DFT results

Formula; Symmetry; Case; Functional; Remark; Result
RbLi2IBr2; P21/m; -; r²SCAN+rVV10; -; energy separation between the two highest valence bands 0.00 eV
SrGa4O7; Pmn21; -; r²SCAN; -; "pressure coefficient of the band gap dE_g/dP 14.7 meV/GPa; theoretical change in band gap per unit volumetric strain -0.54 eV; theoretical logarithmic volume derivative of the minimum direct bandgap -0.37 eV; bulk modulus 36.9 GPa"
ThRh2As; Cmcm; -; r²SCAN+rVV10; -; volume 18.9 Å³ per atom
La5Co2Sb; I4/mcm; -; r²SCAN; -; "mean atoms-in-molecules (AIM) basin volume for La 27.0 Å³; mean atoms-in-molecules (AIM) basin volume for Co 26.0 Å³; mean atoms-in-molecules (AIM) basin volume for Sb 41.8 Å³"
RbNa4Br5; C2/m; -; r²SCAN+SOC; -; "hole-band spin splitting 0.00 meV; VB spin-splitting coefficient α 0.00 eV Å; CB spin splitting 0.00 meV; conduction band spin splitting parameter α_c 0.00 eV Å"
Ni8SiAs2; C2/m; -; r²SCAN; -; bulk modulus K 191 GPa
Ba4RhSbO8; Cmmm; Rh self-interstitial, under the most favorable growth conditions for the defect; r²SCAN with HSE06 band edges; further charges may be stable; defect formation energy E^f for a mid-gap Fermi level 4.43 eV
Mg2Co3Ga; R-3m; -; AM05; -; total magnetic moment per atom 0.63 μB/atom
La5Cu2Au5; C2/m; -; r²SCAN; -; "La 5d contribution to N(E_F) in states per eV per La atom 0.93; La 4f contribution to N(E_F) in states per eV per La atom 0.11; Cu 3d contribution to N(E_F) in states per eV per Cu atom 0.050; Au 5d contribution to N(E_F) in states per eV per Au atom 0.058"
Mg14CoBi; P-6m2; -; r²SCAN; -; DOS(E_F) (with SOC) 0.39 per eV per atom
Ra2BeSb2; Ibam; -; r²SCAN+rVV10; -; "principal component of the electric field gradient at the antimony site -10.4 ×10²¹ V/m²; EFG asymmetry (Sb) 0.20; Sb quadrupolar coupling magnitude 136 MHz; highest Sb NQR frequency 40.5 MHz"
kyawthuite (BiSbO4); C2/c; -; QSGW with the vertex; -; "QP energy gap at the vertex-corrected QSGW level 5.22 eV; smallest direct gap in vertex-corrected quasiparticle self-consistent GW 5.35 eV"